1. hcp Co: AM05 cell volume (2 atoms) 20.54 Å³, volume per atom 10.27 Å³
2. Zr5AgBi3 (P63/mcm): r2SCAN unit cell volume (Z = 2) 406.4 Å³
3. TaGa3 (I4/mmm): PBE volume of the conventional unit cell 129.2 Å³, number of formula units Z 2
4. Zn2SeS (Pmn21): PET-OMat-S (machine-learned potential) unit cell volume 175.0 Å³, number of formula units Z 2
5. La2Co4ZnGe3 (P-4m2): HSE06 unit cell volume 165.2 Å³, number of formula units Z 1, volume per atom 16.52 Å³
6. SnSiGe2 (Pmc21): r2SCAN cell volume (8 atoms) 197.5 Å³, volume per atom 24.69 Å³
7. SrPbAsI (Pmm2): PBEsol+D3(BJ) cell volume V (4 atoms) 172.7 Å³
8. ZrIBr (P-6m2): r2SCAN+rVV10 unit cell volume 167.2 Å³, number of atoms in the cell 6
9. NaGeSi2As3 (Pnma): r2SCAN+rVV10 unit-cell volume 716.8 Å³, number of formula units Z 4, volume per atom 25.60 Å³
10. Au2Al3Si5 (P21/m): r2SCAN unit cell volume (80 atoms) 1545 Å³
11. Mg2Sn2STe3 (Pmmm): SevenNet-l3i5 (machine-learned potential) unit cell volume 219.8 Å³, number of atoms in the cell 8
12. MgCdGa4O8 (F-43m): LDA unit cell volume 606.2 Å³, number of formula units Z 4
13. scheelite-type KIO4: r2SCAN unit cell volume 412.1 Å³, number of formula units Z 4
14. Sc2PdIn (F-43m): PBEsol cell volume V (Z = 4) 300.0 Å³, volume per atom 18.75 Å³
15. TaNb2Sn3Se6 (P-62m): PBEsol unit cell volume 274.5 Å³, number of formula units Z 1
16. InScAu2Si2 (P-6m2): OFR2 unit-cell volume 108.5 Å³, number of atoms in the cell 6, volume per atom 18.08 Å³